Computed values

Gd4BiAuO4 (Cmmm) by r2SCAN meta-GGA -> cell volume V (20 atoms) 392.6 Å³
BaSrZr2O6 (R3m) by MACE-MPA-0 (machine-learned potential) -> cell volume V (hexagonal axes) 454.1 Å³, number of formula units Z 3
SrCaCd4O6 (C2) by MACE-MPA-0+D3(BJ) (machine-learned potential) -> cell volume V 333.4 Å³, number of atoms in the cell 24, volume per atom 13.89 Å³
PdAuO2 (R-3m) by HSE12 -> cell volume V (hexagonal axes, 12 atoms) 170.7 Å³
6R-PbI2 (R-3m) by PET-MAD-S 1.6+D3(BJ) (machine-learned potential) -> cell volume V (hexagonal axes) 383.5 Å³, number of formula units Z 3
SrMg2SiH2 (P-3m1) by r2SCAN meta-GGA -> cell volume V 114.6 Å³, number of formula units Z 1, volume per atom 19.10 Å³
ordered Mg0.25Zn0.75O (Cm) by PBE+D3 -> cell volume V (16 atoms) 196.4 Å³
ScCuSi (P-62m) by PET-OMAD-S (machine-learned potential) -> cell volume V (Z = 3) 135.7 Å³